TeBr3 [Cm, monoclinic] | PET-MAD-S 1.6+D3(BJ) (machine-learned potential) | lowest optical-branch frequency at the BZ center (negative for an imaginary mode): 31.73 cm-1
fergusonite LaNbO4, La_{i} defect, in the growth that favours it most | r²SCAN with HSE06 band edges | E_f(q = +3, EF = E_VBM): -5.93 eV | E_f(q = +2, EF = E_VBM): -2.41 eV
MgInF3 [C2/m, monoclinic] | r²SCAN+rVV10 | shortest Mg–F bond length: 1.90 Å | shortest In–F bond length: 2.18 Å
GaN(0001)–NbO interface | r²SCAN | specific interface energy γi: -1.18 J/m²
Au4CuGa [Cmmm, orthorhombic], (010) facet, 10.9 Å film | r²SCAN | vacuum work function: 4.92 eV
polar orthorhombic HfO2 [Pca21, orthorhombic], Y_{Hf}-Si_{Hf} associate | HSE06 (remark: the host may rearrange around Si_Hf–Y_Hf(+1)) | complex binding energy (> 0 is attractive) for (Si_{Hf}–Y_{Hf})• formed from Si_{Hf}• + Y_{Hf}×: 0.49 eV
cubic ZnGa2O4(110) on orthorhombic CrSBr(001) | r²SCAN+rVV10 | interface separation energy: 0.330 J/m² | shortest interfacial contact distance: 2.90 Å | dipole potential step across the interface: 1.31 eV
ordered Cd0.75Zn0.25S [P-43m, cubic] | r²SCAN | bulk modulus: 64 GPa
CuPt-ordered GaAs0.5P0.5 [R3m, rhombohedral], V_{As} defect | HSE06 (remark: further charges may be stable) | (2-/3-) thermodynamic transition level above the valence band edge: 1.74 eV | (2-/3-) thermodynamic transition level below the conduction band edge: 0.12 eV
CaF2-type NiSi2(111) on trigonal Er2O2Se(0001) | r²SCAN+rVV10 | shortest interfacial contact distance: 1.80 Å | dipole potential step across the interface: 2.52 eV
Ga2Al3PAs4 [R3m] | PBEsol | me*: 0.11 m_0
GaAlSTeSe [P1, triclinic] | PBEsol+SOC | me*: 0.26 m_0